First-principles data

[r²SCAN] Li8Sn (space group I4/mmm): calculated band gap E_g = 0.0 eV
[r2SCAN0] orthorhombic lanthanum orthoferrite, based on the r²SCAN + U crystal structure: calculated band gap E_g = 5.1 eV
[HSE] C6H3B3F9K3 (space group P-1): calculated band gap E_g = 5.8 eV
[HSE] AlSnP14 (space group Pnma): calculated band gap E_g = 0.0 eV